We ran MACE-MPA-0 (machine-learned potential) on AuZn3 in P-6m2 and found that its unit-cell volume (Z = 1) is 63.43 Å³.
We ran r²SCAN on La4N4Zr in R-3m and found that its unit cell volume (hexagonal axes) is 513.5 Å³ and its number of formula units Z is 3.
We ran SevenNet-l3i5 (machine-learned potential) on CuO2Zn in P3m1 and found that its unit cell volume (4 atoms) is 48.29 Å³.
When AuSb2U in P4/nmm is calculated with r²SCAN (remark: not the ground state), the unit cell volume (Z = 2) is 195.4 Å³.
When AlLaMgPd2 in I-4m2 is calculated with PET-OMat-S (machine-learned potential), the cell volume V is 209.2 Å³ and the number of atoms in the cell is 10.
When Li2LaScTe4 in P2/m is calculated with PET-OMat-S (machine-learned potential), the cell volume V is 232.4 Å³ and the number of formula units Z is 1.
When Cr2O in Pbcn is calculated with PBEsol, the volume of the unit cell is 113.2 Å³ and the number of formula units Z is 4.
When BiKO5Sr2 in Immm is calculated with HSE06, the volume of the conventional unit cell (Z = 2) is 303.9 Å³.
We ran r²SCAN on O4PV in Cmcm and found that its volume of the conventional unit cell is 243.0 Å³ and its number of formula units Z is 4.
When NbO6Zr2 in P-3m1 is calculated with PBE, the cell volume is 98.34 Å³ and the number of atoms in the cell is 9.
When C2Cu4F3N3 in P-62m is calculated with PBE+D3(BJ), the volume of the unit cell is 156.1 Å³ and the number of formula units Z is 1.
We ran LDA on AsCa3F3 in P2_1/m and found that its volume of the conventional unit cell is 283.8 Å³ and its number of atoms in the cell is 14.